{"formula": "monoclinic ReCuO3F2", "sg": "P21/m, no. 11", "xc": "DFT-r2SCAN", "energy above hull (E_hull) [meV/atom]": 35, "E_coh [eV per atom]": 4.86, "calculated density [g cm⁻³]": 6.14, "formation energy with SOC [eV per atom]": -1.748}
{"formula": "monoclinic Li2CdUSe4 (lithium cadmium uranium selenide)", "sg": "P2/m, no. 10", "xc": "DFT-r2SCAN", "energy above hull (E_hull) [meV/atom]": 35, "E_coh [eV per atom]": 3.78, "calculated density [g cm⁻³]": 6.18}
{"formula": "FrNp2O6", "sg": "P-1", "xc": "r2SCAN+U", "energy above hull (E_hull) [meV/atom]": 0.0, "calculated density [g cm⁻³]": 7.45}
{"formula": "trigonal Ba7AgGa5Se15 (barium silver gallium selenide)", "sg": "P31c, no. 159", "xc": "r2SCAN+rVV10", "energy above hull (E_hull) [meV/atom]": 0.0, "E_coh [eV per atom]": 4.24, "calculated density [g cm⁻³]": 5.32}